First-principles data

Compound & Symmetry & Theory & Result \\
\hline
LaZrCo₂Ge₂ & P3̄m1 & r2SCAN meta-GGA & unit cell volume 110.2 Å³; number of formula units Z 1 \\
IrNiSi₂ & Pmc2₁ & GGA-PBE & cell volume V 107.2 Å³; number of formula units Z 2 \\
RbKSnCl₆ & I4̄ & LAK & conventional cell volume (18 atoms) 501.2 Å³ \\
Zr2RuSi3 & P63/mmc & HISS & conventional cell volume (Z = 2) 180.0 Å³ \\
Y₃RuPb₃Ge₂ & P6̄2m & GGA-PBEsol & volume of the conventional unit cell (9 atoms) 207.8 Å³; volume per atom 23.08 Å³ \\
LaCo₄Al₃ & R3̄m & DFT-LDA & unit-cell volume (hexagonal axes, 24 atoms) 328.5 Å³ \\
VSe2 & P-3m1 & PBE+D3(BJ) & cell volume V 56.28 Å³; number of atoms in the cell 3 \\
In₂Al₂PSb₃ & P4̄m2 & HSE06 hybrid DFT & unit cell volume 237.6 Å³; number of atoms in the cell 8; volume per atom 29.70 Å³ \\